Simulation summary

We ran DFT (r2SCAN) on Rb$_{2}$ScInO$_{4}$ (Pm) and found that its magnetic moment is 0.00 μB per formula unit.
We ran DFT (r2SCAN) on WNiPd (Pmmn) and found that its magnetic moment is 0.00 μB per formula unit.
When Ta$_{2}$Be (I4/mcm) is calculated with DFT (r2SCAN), the total spin moment is 0.00 μB/formula unit.
We ran r2SCAN+rVV10 on YCuSb$_{2}$ (P4/nmm) and found that its net magnetic moment is 0.00 μB per formula unit.
When CsCuAuBr$_{6}$ (P1) is calculated with r2SCAN+rVV10, the total spin moment is 1.00 μB/formula unit.
We ran r2SCAN+rVV10 on MnIn$_{24}$Si$_{11}$S$_{36}$ (P1) (remark: the magnetic order is undecided) and found that its magnetic moment per formula unit is 5.00 μB.
We ran BLYP on La$_{3}$FeC$_{3}$ (Cmcm) (remark: other calculations of this phase find no net moment) and found that its net moment m per formula unit is 0.60 μ_B.
We ran DFT-PBEsol on Ti$_{2}$W$_{2}$Co$_{5}$Ni (P4/mmm) (remark: another spin order may be lower) and found that its magnetic moment is 5.09 μB/formula unit.
We ran DFT (r2SCAN) on Sr3Mn2Al2As2O5 (I4/mmm) and found that its net moment per formula unit is 0.00 μB.
When Cd$_{30}$SnSe$_{16}$S$_{16}$ (Cm) is calculated with r2SCAN+rVV10, the net magnetic moment is 0.00 μB/formula unit.
We ran DFT (r2SCAN) on Y$_{5}$In$_{3}$ (Cmmm) and found that its net moment per formula unit is 0.00 μB.
When Ba4AuSi3 (Pmm2) is calculated with DFT (r2SCAN), the total spin moment is 0.00 μB per formula unit.